Simulation summary

Crystal  Space group  Functional  Result
MgPd2Au3  P-1  r2SCAN  energy above hull 55 meV/atom; cohesive energy 3.71 eV/atom; states at Fermi level 0.31 per eV per atom; unenhanced Sommerfeld coefficient 4.38 mJ/(mol K²); density 13.93 g/cm³; formation energy with spin-orbit coupling -0.352 eV/atom
NiSi2  Pnnm  PBEsol+DMFT  electronic heat capacity coefficient γ 2.421 mJ/(mol K²)
Cu2NiSiO5  C2/m  harmonic phonons (r²SCAN+U, with PBEsol+U's Born charges)  vibrational entropy at 298 K by r2SCAN+U 159.3 J/(mol K); harmonic heat capacity at 298 K by r2SCAN+U 161.1 J/(mol K); lowest phonon among the waves that double the cell (negative if imaginary) by r2SCAN+U 57 cm⁻¹; ratio of the lowest phonon gap's upper edge to its lower (1 if there is no gap) by r2SCAN+U 1.28; highest phonon at Γ without the LO shift by r2SCAN+U 970 cm⁻¹; most imaginary phonon (negative, or 0 if there is none) by r2SCAN+U 0 cm⁻¹
intermetallic CrFeIr₂  Pmm2  PBEsol+DMFT  electronic heat capacity coefficient γ 10.884 mJ/(mol K²)
La₆Bi₂Te₃S  C2/m  r²SCAN+rVV10  energy above hull 33 meV/atom; cohesive energy 5.17 eV/atom; states at Fermi level 0.33 per eV per atom; unenhanced Sommerfeld coefficient 9.4 mJ/(mol K²); density 6.94 g/cm³; formation energy with spin-orbit coupling -1.743 eV/atom
intermetallic PdAu  Pmma  PBEsol+DMFT  electronic heat capacity coefficient γ 1.362 mJ/(mol K²)
NbPSe  Immm  r2SCAN  energy above hull 57 meV/atom; cohesive energy 4.95 eV/atom; states at Fermi level 0.35 per eV per atom; unenhanced Sommerfeld coefficient 2.52 mJ/(mol K²); density 6.38 g/cm³
lead rhodium chloride (PbRhCl₆)  R3̄m  PBEsol+DMFT  electronic heat capacity coefficient γ 11.384 mJ/(mol K²)
Y2Te3  C2/m  r²SCAN+rVV10  isochoric heat capacity (50 K) 59.5 J/(mol K); isochoric heat capacity (100 K) 99.0 J/(mol K); isochoric heat capacity (200 K) 117.5 J/(mol K); isochoric heat capacity (298 K) 121.5 J/(mol K); isochoric heat capacity (600 K) 124.0 J/(mol K); isochoric heat capacity (1000 K) 124.5 J/(mol K)
GdTa7O19  P-6c2  r2SCAN  vibrational entropy (50 K) 43 J/(mol K); vibrational entropy (100 K) 140 J/(mol K); vibrational entropy (200 K) 354 J/(mol K); vibrational entropy (298 K) 535 J/(mol K); vibrational entropy (600 K) 932 J/(mol K); vibrational entropy (1000 K) 1256 J/(mol K)
Li₉NS₃  Pm3̄m  r2SCAN  vibrational entropy (50 K) 6 J/(mol K); vibrational entropy (100 K) 43 J/(mol K); vibrational entropy (200 K) 147 J/(mol K); vibrational entropy (298 K) 240 J/(mol K); vibrational entropy (600 K) 441 J/(mol K); vibrational entropy (1000 K) 601 J/(mol K)
Ag3Sn2Ge3P6  I-43m  r2SCAN  isochoric heat capacity (50 K) 106 J/(mol K); isochoric heat capacity (100 K) 196 J/(mol K); isochoric heat capacity (200 K) 286 J/(mol K); isochoric heat capacity (298 K) 316 J/(mol K); isochoric heat capacity (600 K) 340 J/(mol K); isochoric heat capacity (1000 K) 346 J/(mol K)